{"compound": "Sc3PN", "space_group": "Cmcm", "method": "DFT-r2SCAN", "electrons outside the atoms per formula unit": 0.20}